Simulation summary

NbTiMo<sub>4</sub> in #65 / PBEsol+DMFT / maximum dynamically screened moment of a d shell in the paramagnetic state: 0.099 μB / largest instantaneous d-shell magnetic moment: 1.752 μB / effective mass enhancement: 1.104